Computed values

Task: estimate the r²SCAN result for Cu2OSe (No. 122).
Answer: volume 15.0 Å³ per atom